{"formula": "Co6OF11", "sg": "Amm2", "xc": "r2SCAN+U", "O magnetic moment [Bohr magnetons]": 0.34}
{"formula": "Hg3Mg3Se4Te2", "sg": "P3m1", "xc": "PBEsol", "volume per atom [Å3/atom]": 29.6}
{"formula": "SrCe2O4", "sg": "Pnma", "xc": "r2SCAN+U", "mean net atomic charge of Sr from Bader analysis [e]": 1.58, "mean net atomic charge of Ce from Bader analysis [e]": 2.04, "mean net atomic charge of O from Bader analysis [e]": -1.42}
{"formula": "CoFe5", "sg": "P2/m", "xc": "r²SCAN", "main component Vzz of the EFG tensor at Co [×10²¹ V/m²]": 2.21, "Co-site field-gradient asymmetry parameter": 0.13, "Co quadrupolar coupling magnitude [MHz]": 22.5, "highest Co NQR frequency [MHz]": 4.81}
{"formula": "PuNp6O12", "sg": "P-1", "xc": "r2SCAN+U", "mean net atomic charge of Np from Bader analysis [e]": 2.33, "mean net atomic charge of Pu from Bader analysis [e]": 2.10, "mean net atomic charge of O from Bader analysis [e]": -1.34}
{"formula": "(100) ordered Ga0.25Al0.75P surface", "sg": "P-43m", "case": "top layer Al (out of GaAl), then 2 P, from the bulk band edges", "xc": "HSE06", "surface electron affinity χ [eV]": 3.51}
{"formula": "C3H2Cl3N3", "sg": "P21/c", "xc": "r2SCAN+rVV10", "hole effective mass along the b axis [m_e]": 4.6, "hole effective mass along the a axis [m_e]": 17}
{"formula": "Al5Fe6Mn", "sg": "Cmmm", "xc": "r²SCAN", "(ρλ)_max (worst transport axis) [×10⁻¹⁶ Ω m²]": 43.6}
{"formula": "CdB2O4", "sg": "I4/m", "case": "-3.6% uniaxial strain along [001], other dimensions held", "xc": "evGW@r2SCAN", "computed band gap [eV]": 5.57}
{"formula": "NbK2Cl6", "sg": "P4/mnc", "xc": "HSE06", "computed direct band gap [eV]": 1.40}
{"formula": "PuSrCsCl6", "sg": "P-31c", "xc": "HSE06", "computed direct band gap [eV]": 3.74}
{"formula": "Y4N2Se2S", "sg": "C2/m", "xc": "HSE06", "computed band gap [eV]": 2.38}
{"formula": "bilayer with Bi2Se3 on top of PbI2", "xc": "r2SCAN+rVV10 with HSE06 band edges", "remark": "this method failed a lab check: barrier for holes", "valence band offset (PbI2 relative to Bi2Se3) [eV]": -0.512}
{"formula": "Fe2Ni2Ga", "sg": "R-3m", "xc": "r²SCAN", "(ρλ)_max (worst transport axis) [×10⁻¹⁶ Ω m²]": 8.73, "spin polarization of the current [%]": 70}
{"formula": "Zn2ScY", "sg": "P4/mmm", "xc": "r²SCAN", "ε1 at 633 nm": 1.2, "ε2 at 633 nm": 18}
{"formula": "AlMg2SbO6", "sg": "R3", "case": "mobile holes (h⁺)", "xc": "r2SCAN + SOC", "Seebeck coefficient at 600 K and a carrier concentration of 1e+18 cm⁻³ [μV K⁻¹]": 840, "Seebeck coefficient at 600 K and a carrier concentration of 1e+19 cm⁻³ [μV K⁻¹]": 642, "Seebeck coefficient at 600 K and a carrier concentration of 1e+20 cm⁻³ [μV K⁻¹]": 444, "Seebeck coefficient at 600 K and a carrier concentration of 1e+21 cm⁻³ [μV K⁻¹]": 251}